Simulation summary

| formula | symmetry | functional | density ρ [g cm⁻³] | energy above the convex hull of competing phases [meV atom⁻¹] | crystal binding energy relative to isolated atoms [eV per atom] |
|---|---|---|---|---|---|
| Ba4Fe2S4I5 | I4/m | r²SCAN+rVV10 | 4.86 | -45 | 4.34 |